When electrons in Al(SO4)F (space group C2/c) is calculated with HSE06 + SOC, the Seebeck coefficient at 900 K (doping 1e+18 per cm³) is -553 μV/K, the Seebeck coefficient at 900 K (doping 1e+19 per cm³) is -356 μV/K and the Seebeck coefficient at 900 K (doping 1e+20 per cm³) is -171 μV/K.
We ran HSE06 + SOC on electrons as charge carriers in BeAg2SiSe4 (space group I-4, tetragonal) and found that its Seebeck coefficient at 900 K (doping 1e+18 per cm³) is -422 μV/K, its Seebeck coefficient at 900 K (doping 1e+19 per cm³) is -233 μV/K and its Seebeck coefficient at 900 K (doping 1e+20 per cm³) is -101 μV/K.